Task: estimate the LDA result for rhombohedral Cs3SbS3 (R3m, no. 160).
Answer: hole eff. mass (directional harmonic avg.) 2.360 mₑ

Task: estimate the SCAN result for hexagonal HfSiC2 (P63mc, no. 186).
Answer: hole eff. mass (directional harmonic avg.) 0.484 mₑ